DFT results

We ran DFT (r2SCAN) on LaRhGa6 in P4/mmm, No. 123 and found that its energy width ΔE of the hyperbolic window is 0.00 eV and its average interband ε₂ between 800 and 2500 nm is 42.
We ran r2SCAN+rVV10 on tetragonal Ti5Te4(100)/trigonal Co2AlSi2(0001) and found that its work of separation W_sep is 0.714 J/m², its shortest nearest-neighbour distance across the interface is 2.43 angstrom and its work function difference (Ti5Te4 minus Co2AlSi2) is -1.21 eV.
We ran SCAN+rVV10 on La4TeSe3At4 in Cm, No. 8 and found that its formation energy per atom is -1.93 eV per atom.
We ran DFT (r2SCAN) on anti-NiAs-type NbN (-0.5% biaxial strain in the (11-20) plane) and found that its wavenumber of the lowest-lying optical phonon at the Brillouin zone centre (negative if imaginary) is 175.4 cm^-1.
We ran LDA (VWN) on Fe9Al2Pt in P-3m1 and found that its total magnetic moment per atom is 1.75 Bohr magnetons per atom.
We ran DFT (r2SCAN) on C40 NbGe2 and found that its directionally averaged linear thermal expansion coefficient αL at 100 K is 6.2 ppm/°C, its directionally averaged linear thermal expansion coefficient αL at 200 K is 9.0 ppm/°C, its directionally averaged linear thermal expansion coefficient αL at 300 K is 9.8 ppm/°C, its directionally averaged linear thermal expansion coefficient αL at 400 K is 10.0 ppm/°C, its directionally averaged linear thermal expansion coefficient αL at 500 K is 10.2 ppm/°C and its directionally averaged linear thermal expansion coefficient αL at 700 K is 10.3 ppm/°C.
We ran DFT (PBEsol) on Cu2Te2Se in C2/m (on the lattice of Ag2Te2Se) and found that its mean NN distance is 2.707 angstrom and its mean distance between the copper site and the 6 closest atoms is 2.756 angstrom.
When the (010) surface of Cu2GeTe2S in Imm2 is calculated with DFT (r2SCAN), the work function Φ is 4.92 eV.
We ran PET-OMat-S (machine-learned potential) on Pb3S2Se in C2/c (-0.8% biaxial strain in the (001) plane) and found that its strain energy is 0.683 meV atom⁻¹ and its mean biaxial stress (tension positive) is -0.497 GPa.
We ran r2SCAN+rVV10 on RuI2Br in Amm2, No. 38 and found that its wavelength of the reflectance dip is 640 nm and its R at the reflectance dip is 29 %.
We ran GFN1-xTB (tight binding) on Ga4As2PBi in P-42m and found that its volume is 26.8 A^3/atom.
We ran DFT (r2SCAN) on MgCu2Al in P63/mmc and found that its copper 3d occupation number per atom is 9.8, its barycentre of the filled part of the Cu 3d band referenced to the Fermi energy is -3.50 eV, its aluminum 3p occupation number per atom is 2.9 and its barycentre of the filled part of the Al 3p band referenced to the Fermi energy is -3.20 eV.